With HSE12, we obtain for Al1 N1 (No. 194) (remark: doubtful: it includes the strain energy of another functional's geometry) an E − E<sub>WZ</sub> of 323.2 meV/atom.